Calculated properties

r2SCAN meta-GGA predicts that technetium cobalt germanide (Tc4Co11Ge5) [R-3m, no. 166] has a largest atomic moment of 1.74 μB, a magnetisation of 1.10 T, a size of the spin polarisation at Fermi level of 59 % and a lead of parallel spins over the best other order of 36 meV per magnetic atom.